[PBE] Ag3O4 (Fm-3m): unit cell volume (Z = 8) = 947.5 Å³